Simulation summary

Within PET-MAD-S 1.6 (machine-learned potential), rock-salt BaO (Fm-3m) is found to have a unit cell volume (Z = 4) of 170.1 Å³ and a volume per atom of 21.26 Å³.
Within GGA-PBEsol, Ba2CrO4 (I4/mmm) is found to have a unit cell volume of 199.2 Å³ and a number of formula units Z of 2.
Within r²SCAN, tetragonal Y2MgPt4Si3 (P-4m2) is found to have a unit cell volume (Z = 1) of 177.0 Å³.
monoclinic La8NiCu2 (C2/m) was studied in r²SCAN, where its unit cell volume equals 642.2 Å³, its number of atoms in the cell equals 22 and its volume per atom equals 29.19 Å³.
Within GGA-PBE, orthorhombic SmNi2Zn (Pmma) is found to have a unit cell volume of 135.3 Å³ and a number of atoms in the cell of 8.
Within WC, rhombohedral Zn2HfGeO6 (R3) is found to have a unit cell volume (hexagonal axes, Z = 3) of 316.3 Å³.
Within r2SCAN+U+rVV10, monoclinic Mn4NCl5 (C2/m) is found to have a unit cell volume of 376.8 Å³ and a number of formula units Z of 2.
hexagonal Sm3Fe2Co9C4 (P6/mmm) was studied in GGA-PBE, where its unit cell volume (Z = 1) equals 213.5 Å³.
trigonal Y2InN3 (P-3m1) was studied in PET-MAD-S 1.6 (machine-learned potential), where its unit cell volume (12 atoms) equals 167.6 Å³.
Within r²SCAN, cubic K2ZnPtF6 (Fm-3m) is found to have a unit cell volume of 595.2 Å³ and a number of formula units Z of 4.
monoclinic In2TeS (Cm) was studied in PET-OMAD-S+D3(BJ) (machine-learned potential), where its unit cell volume equals 229.7 Å³ and its number of atoms in the cell equals 8.
KNbAs2 (C2/c) was studied in r²SCAN, where its unit cell volume (Z = 4) equals 528.0 Å³ and its volume per atom equals 33.00 Å³.
monoclinic Mg2Ag4SiGeTe8 (C2) was studied in LDA, where its unit cell volume equals 957.2 Å³ and its number of formula units Z equals 2.
monoclinic LiBaAlV2Si3O12 (P21) was studied in r2SCAN+U, where its unit cell volume equals 466.8 Å³ and its number of formula units Z equals 2.
Within GGA-PBE, tetragonal CrN (I4/mmm) is found to have a unit cell volume (Z = 2) of 35.40 Å³.
Within r²SCAN, tetragonal LiBaP (P4/nmm) is found to have a unit cell volume of 148.1 Å³ and a number of atoms in the cell of 6.